{"compound": "tetragonal MnSnF4", "space_group": "I41md", "method": "r²SCAN+U", "AFM–PM transition temperature TN [K]": 28, "T_ord (mean field) [K]": 44, "paramagnetic Curie–Weiss temperature [K]": -46, "magnon bandwidth [meV]": 4.6, "maximum spin-wave velocity [km/s]": 1.8, "slowest magnon speed [km/s]": 1.2}
{"compound": "monoclinic SrSnS2", "space_group": "P21/c", "method": "r²SCAN+SOC", "S (undoped, τ ∝ 1/DOS, 900 K) [μV K⁻¹]": 222}
{"compound": "MoO3", "space_group": "R3c", "system": "holes", "method": "HSE06+SOC", "peak τ-scaled power factor σS²/τ at 300 K [×10¹⁰ W/(m K² s)]": 36, "peak τ-scaled power factor σS²/τ at 600 K [×10¹⁰ W/(m K² s)]": 66, "peak τ-scaled power factor σS²/τ at 900 K [×10¹⁰ W/(m K² s)]": 80}
{"compound": "amorphous Al0.71B0.29O1.5", "method": "r²SCAN+rVV10", "remark": "a learned potential made the glass", "amorphous limit of thermal conductivity (Cahill–Pohl) at 300 K [W/(m K)]": 1.4, "Cahill-Pohl minimum thermal conductivity at high temperature [W/(m K)]": 1.9, "longitudinal sound velocity vl [km/s]": 7.89, "transverse sound velocity [km/s]": 4.35}
{"compound": "MnGa2", "space_group": "P4/mmm", "method": "PBEsol", "electronic density of states near the Fermi level (within about 0.4 eV) [states/eV per atom]": 0.529, "spin polarization near the Fermi level [%]": 0.51, "largest local spin magnetic moment μ_spin [μB]": 1.433}
{"compound": "orthorhombic SrMgAl2Sn", "space_group": "Imm2", "method": "r2SCAN", "mean atomic volume [Å3/atom]": 25.1}
{"compound": "tetragonal NaAcTiO4", "space_group": "P4/nmm", "method": "r2SCAN", "in-plane electron effective mass m*ab [m_0]": 0.62}
{"compound": "hexagonal Ca(OH)Cl", "space_group": "P63mc", "system": "nitrogen dopant on an oxygen site", "method": "r²SCAN with HSE06 band edges", "(2+/3+) charge transition level below the CBM [eV]": 6.53, "(+/2+) charge transition level above the VBM [eV]": 1.14, "(+/2+) charge transition level below the CBM [eV]": 5.75, "(0/+) charge transition level above the VBM [eV]": 1.97, "(0/+) charge transition level below the CBM [eV]": 4.92}